First-principles data

niobium telluride (Nb$_{2}$Te$_{9}$) (C2/c) was studied in rev-vdW-DF2, where its unit cell volume (44 atoms) equals 1403 Å³.
Within DFT-HSE06, LaMo$_{2}$SbO$_{9}$ (C2/c) is found to have a unit cell volume of 1808 Å³ and a number of atoms in the cell of 104.
Within r2SCAN+rVV10, ScO(NH$_{2}$) (Pmmn) is found to have a unit cell volume of 97.80 Å³, a number of formula units Z of 2 and a volume per atom of 9.780 Å³.
Within DFT-r2SCAN, Ti$_{2}$O$_{3}$F (Amm2) is found to have a unit cell volume of 130.9 Å³ and a number of formula units Z of 2.
Within TM, cubic perovskite LaFeO$_{3}$ (remark: doubtful) is found to have a unit cell volume of 56.43 Å³, a number of formula units Z of 1 and a volume per atom of 11.29 Å³.
Within MACE-MPA-0 (machine-learned potential), the Sc-Ta-Ga compound ScTa$_{2}$Ga$_{4}$ (I4/mmm) is found to have a unit cell volume of 240.8 Å³ and a number of atoms in the cell of 14.
the Ba-Ni-Ga compound BaNiGa$_{2}$ (R-3m) was studied in DFT-PBEsol, where its unit cell volume (hexagonal axes, 12 atoms) equals 263.2 Å³.
Within PET-OMAD-S (machine-learned potential), Hg$_{6}$TeS$_{2}$Se$_{3}$ (C2) is found to have a unit cell volume of 683.3 Å³ and a number of formula units Z of 2.
Within DFT-r2SCAN, CdSrICl3 (R3m) is found to have a unit cell volume (hexagonal axes) of 576.0 Å³ and a number of atoms in the cell of 18.
Within MS1, ruthenium silicide (Ru$_{2}$Si) (Fm-3m) is found to have a unit cell volume (12 atoms) of 173.8 Å³.
Within SevenNet-l3i5 (machine-learned potential), ordered Sc$_{0.75}$Al$_{0.25}$N (I4/mmm) is found to have a unit cell volume (16 atoms) of 174.2 Å³.
Within DFT-PBEsol, the Li-Ca-Cu compound LiCa$_{2}$Cu$_{2}$ (Cmmm) is found to have a unit cell volume (10 atoms) of 229.8 Å³ and a volume per atom of 22.98 Å³.
cesium mercury gallium selenide (CsHg$_{2}$GaSe$_{4}$) (I222) was studied in SCAN+rVV10, where its unit cell volume equals 509.1 Å³ and its number of formula units Z equals 2.
Within DFT-HSE06, TiO2 (I4/mmm) is found to have a unit cell volume of 415.4 Å³ and a number of atoms in the cell of 24.
Within DFT-PBE, the Ag-Cu-Al compound AgCuAl$_{2}$ (P-6m2) is found to have a unit cell volume of 61.49 Å³ and a number of atoms in the cell of 4.
Cs (Im-3m) was studied in vdW-DF2, where its unit cell volume (2 atoms) equals 170.2 Å³.
Within DFT-r2SCAN, the Ca-Ag-Tl-In compound CaAgTlIn (Pmma) is found to have a unit cell volume of 398.2 Å³, a number of atoms in the cell of 16 and a volume per atom of 24.89 Å³.
Within MACE-MPA-0+D3(BJ) (machine-learned potential), ordered Zr$_{0.5}$Ti$_{0.5}$O$_{2}$ (I-4m2) is found to have a unit cell volume of 158.3 Å³ and a number of atoms in the cell of 12.
the Mn-Pd-Sn compound Mn$_{3}$Pd$_{5}$Sn$_{2}$ (R-3m) was studied in r2SCAN+rVV10, where its unit cell volume (hexagonal axes, Z = 6) equals 950.4 Å³.
CsNaY$_{3}$(O$_{2}$)F$_{9}$ (P1) was studied in r2SCAN+rVV10, where its unit cell volume equals 241.9 Å³ and its number of formula units Z equals 1.
Within optB88-vdW, gold rhodium oxide (AuRhO$_{2}$) (R-3m) is found to have a unit cell volume (hexagonal axes, Z = 3) of 157.4 Å³.
tungsten molybdenum oxide (WMoO$_{6}$) (R3m) was studied in DFT-HSE06, where its unit cell volume (hexagonal axes) equals 335.4 Å³, its number of formula units Z equals 3 and its volume per atom equals 13.97 Å³.
Within DFT (LDA), La$_{2}$Ge$_{2}$Se (R-3m) is found to have a unit cell volume (hexagonal axes) of 368.6 Å³, a number of atoms in the cell of 15 and a volume per atom of 24.58 Å³.
Within DFT-PBEsol, Cs3LiGe4 (Pnma) is found to have a unit cell volume (32 atoms) of 1089 Å³ and a volume per atom of 34.04 Å³.
the Sc-Ru-In compound Sc$_{2}$Ru$_{2}$In (P4/mbm) was studied in DFT-r2SCAN, where its unit cell volume (10 atoms) equals 180.7 Å³.
Within SOGGA, the Sc-Zr-Ru-Pt compound ScZrRuPt (F-43m) is found to have a unit cell volume (Z = 4) of 271.0 Å³.
Within DFT-r2SCAN, BaPtNiAs2 (I-4m2) is found to have a unit cell volume of 215.5 Å³ and a number of atoms in the cell of 10.
ordered Cd$_{0.4}$Hg$_{0.2}$Zn$_{0.4}$S (R3m) was studied in Stillinger-Weber (force field), where its unit cell volume (hexagonal axes, 30 atoms) equals 681.5 Å³.
vanadium oxide (VO$_{2}$) (I4/mmm) was studied in DFT-PBE, where its unit cell volume equals 271.8 Å³ and its number of atoms in the cell equals 24.
B1 GaN was studied in DFT-PBEsol, where its unit cell volume equals 75.29 Å³ and its number of formula units Z equals 4.
Within MACE-MPA-0 (machine-learned potential), Ni2CuAg (F-43m) is found to have a unit cell volume of 207.8 Å³ and a number of atoms in the cell of 16.
CdRhF7 (Cmcm) was studied in DFT-r2SCAN, where its unit cell volume equals 539.3 Å³ and its number of formula units Z equals 4.